Simulation summary

MoMg₃N₄ (space group Pmn2₁, orthorhombic), Fe replacing Mg, 4b position, fractional coordinates 0.25, 0.33, 0.5, equilibrated with the material's decomposition products | r²SCAN with HSE06 band edges | formation energy with Fermi level at valence band top (charge 0) 1.74 eV | formation energy with Fermi level at valence band top (charge -1) 5.49 eV
Au₃Y₃Sb₄ (space group I-43d, cubic), Au interstitial, in the growth environment that most promotes this defect | r²SCAN with HSE06 band edges | formation energy with Fermi level at valence band top (charge +1) -0.02 eV | formation energy with Fermi level at valence band top (charge 0) 0.94 eV
InScSe₂ (space group R3m, rhombohedral), Pr replacing In, in the growth environment that most promotes this defect | r²SCAN+rVV10 with HSE06 band edges (remark: further charges may be stable) | formation energy with Fermi level at valence band top (charge +2) 1.24 eV | formation energy with Fermi level at valence band top (charge 0) 1.28 eV
beta-niobium oxynitride, N interstitial, in equilibrium with the host's decomposition products | r²SCAN with HSE06 band edges (remark: further charges may be stable) | formation energy with Fermi level at valence band top (charge +3) 1.63 eV | formation energy with Fermi level at valence band top (charge +2) 2.48 eV | formation energy with Fermi level at valence band top (charge +1) 3.23 eV | formation energy with Fermi level at valence band top (charge 0) 5.40 eV | formation energy with Fermi level at valence band top (charge -1) 6.64 eV
calcium fluoride (space group Fm-3m, cubic), Li interstitial, in the growth environment that most promotes this defect | r²SCAN with HSE06 band edges | formation energy with Fermi level at valence band top (charge +1) -6.00 eV
hafnium oxide (space group Pca2₁, orthorhombic), Mn interstitial, in the growth environment that most promotes this defect | r²SCAN with HSE06 band edges (remark: further charges may be stable) | formation energy with Fermi level at valence band top (charge +4) -7.37 eV | formation energy with Fermi level at valence band top (charge +3) -5.45 eV | formation energy with Fermi level at valence band top (charge +2) -2.90 eV | formation energy with Fermi level at valence band top (charge 0) 4.91 eV | formation energy with Fermi level at valence band top (charge -1) 9.33 eV
Ba6SnNb4O18 (space group R-3m), N on O's site, site 18h at 0.16 0.84 0.69, in the growth that favours it most | r²SCAN with HSE06 band edges | formation energy with Fermi level at valence band top (charge 0) 2.93 eV | formation energy with Fermi level at valence band top (charge -1) 4.60 eV
scheelite-type potassium pertechnetate, N replacing O, in the growth environment that most promotes this defect | r²SCAN with HSE06 band edges | formation energy with Fermi level at valence band top (charge +1) 1.35 eV | formation energy with Fermi level at valence band top (charge 0) 3.22 eV | formation energy with Fermi level at valence band top (charge -1) 6.62 eV
silver zinc phosphate (space group P2₁/c, monoclinic), Cl replacing O, 4e (0.07, 0.12, 0.19), under optimal growth conditions for forming this defect | r²SCAN with HSE06 band edges | formation energy with Fermi level at valence band top (charge 0) 3.77 eV | formation energy with Fermi level at valence band top (charge -1) 6.14 eV
low quartz (silica), Cr replacing Si, in the growth environment that most promotes this defect | r²SCAN with HSE06 band edges | formation energy with Fermi level at valence band top (charge +2) -1.33 eV | formation energy with Fermi level at valence band top (charge +1) -0.73 eV | formation energy with Fermi level at valence band top (charge 0) 1.38 eV | formation energy with Fermi level at valence band top (charge -1) 6.44 eV | formation energy with Fermi level at valence band top (charge -2) 13.97 eV
Ba₃BO₃P (space group P6₃/mmc, hexagonal), S replacing P, in the growth environment that most promotes this defect | r²SCAN with HSE06 band edges (remark: further charges may be stable) | formation energy with Fermi level at valence band top (charge +1) -1.12 eV | formation energy with Fermi level at valence band top (charge 0) 1.09 eV
BaB₂Se₄ (space group Cccm, orthorhombic), B on the Se site, 8l Wyckoff site, x = 0.25, y = 0.89, z = 0, chemical potential limit most favouring the defect | r²SCAN+rVV10 with HSE06 band edges (remark: further charges may be stable) | formation energy with Fermi level at valence band top (charge +1) 2.12 eV | formation energy with Fermi level at valence band top (charge 0) 3.77 eV | formation energy with Fermi level at valence band top (charge -1) 6.37 eV | formation energy with Fermi level at valence band top (charge -2) 9.37 eV | formation energy with Fermi level at valence band top (charge -3) 11.27 eV
ZnSiAsP (space group Cc, monoclinic), missing P atom, in the growth environment that most promotes this defect | r²SCAN with HSE06 band edges | formation energy with Fermi level at valence band top (charge +2) 2.12 eV | formation energy with Fermi level at valence band top (charge +1) 1.61 eV | formation energy with Fermi level at valence band top (charge 0) 2.62 eV | formation energy with Fermi level at valence band top (charge -1) 3.54 eV
Ag2SiO3 (space group P212121), Si vacancy, in equilibrium with the phases into which the crystal would decompose | r²SCAN with HSE06 band edges | formation energy with Fermi level at valence band top (charge -3) 7.37 eV | formation energy with Fermi level at valence band top (charge -4) 10.27 eV
InSiTe3 (space group P-31m), Te vacancy, in the growth that favours it most | r²SCAN+rVV10 with HSE06 band edges | formation energy with Fermi level at valence band top (charge +2) 0.93 eV | formation energy with Fermi level at valence band top (charge +1) 1.18 eV | formation energy with Fermi level at valence band top (charge 0) 1.45 eV | formation energy with Fermi level at valence band top (charge -2) 4.08 eV
Rb4ThMo4O16 (space group C2/c), Rb on Th's site, in the growth that favours it most | r²SCAN with HSE06 band edges | formation energy with Fermi level at valence band top (charge +1) 4.25 eV | formation energy with Fermi level at valence band top (charge 0) 5.73 eV | formation energy with Fermi level at valence band top (charge -1) 7.25 eV | formation energy with Fermi level at valence band top (charge -2) 8.79 eV | formation energy with Fermi level at valence band top (charge -3) 11.06 eV
V₂ZrCaO₈ (space group I-4m2, tetragonal), La replacing Ca, in the growth environment that most promotes this defect | r²SCAN with HSE06 band edges (remark: further charges may be stable) | formation energy with Fermi level at valence band top (charge +1) -2.32 eV | formation energy with Fermi level at valence band top (charge 0) 1.20 eV
K2NiF4-type Ca2SiO4 (space group I4/mmm), Si vacancy, in the growth that favours it most | r²SCAN with HSE06 band edges | formation energy with Fermi level at valence band top (charge +2) 4.27 eV | formation energy with Fermi level at valence band top (charge 0) 5.42 eV | formation energy with Fermi level at valence band top (charge -1) 6.74 eV | formation energy with Fermi level at valence band top (charge -2) 8.72 eV | formation energy with Fermi level at valence band top (charge -3) 9.31 eV | formation energy with Fermi level at valence band top (charge -4) 11.89 eV
CuGePS (space group R3m, rhombohedral), Al replacing Ge, in the growth environment that most promotes this defect | r²SCAN with HSE06 band edges | formation energy with Fermi level at valence band top (charge 0) 0.99 eV | formation energy with Fermi level at valence band top (charge -1) 1.03 eV
ErNaO₂ (space group C2/c, monoclinic), Cr replacing Er, 4e (0, 0.31, 0.25), under optimal growth conditions for forming this defect | r²SCAN with HSE06 band edges | formation energy with Fermi level at valence band top (charge +3) -2.47 eV | formation energy with Fermi level at valence band top (charge +2) -1.92 eV | formation energy with Fermi level at valence band top (charge +1) -0.80 eV | formation energy with Fermi level at valence band top (charge 0) 1.02 eV | formation energy with Fermi level at valence band top (charge -1) 5.55 eV | formation energy with Fermi level at valence band top (charge -2) 11.27 eV
beta-gallium oxide (space group C2/m, monoclinic), Mg interstitial, in the growth environment that most promotes this defect | r²SCAN with HSE06 band edges (remark: further charges may be stable) | formation energy with Fermi level at valence band top (charge +2) -3.35 eV | formation energy with Fermi level at valence band top (charge +1) 0.71 eV | formation energy with Fermi level at valence band top (charge 0) 4.86 eV
ScCuSrS₃ (space group Cmcm, orthorhombic), H interstitial, in the growth environment that most promotes this defect | r²SCAN with HSE06 band edges | formation energy with Fermi level at valence band top (charge +1) 0.76 eV | formation energy with Fermi level at valence band top (charge -1) 3.79 eV
sinoite (disilicon dinitride oxide), Au interstitial, in the growth environment that most promotes this defect | r²SCAN with HSE06 band edges | formation energy with Fermi level at valence band top (charge +1) 0.85 eV | formation energy with Fermi level at valence band top (charge 0) 4.43 eV | formation energy with Fermi level at valence band top (charge -1) 8.41 eV
Ti₇LiCs₃O₁₆ (space group P1, triclinic), N replacing O, Wyckoff site 1a, (x, y, z) = (0.45, 0.33, 0.58), atomic chemical potentials minimizing the defect formation energy | r²SCAN with HSE06 band edges (remark: further charges may be stable) | formation energy with Fermi level at valence band top (charge +3) -2.35 eV | formation energy with Fermi level at valence band top (charge +2) -0.86 eV | formation energy with Fermi level at valence band top (charge +1) 0.79 eV | formation energy with Fermi level at valence band top (charge 0) 2.46 eV | formation energy with Fermi level at valence band top (charge -1) 4.06 eV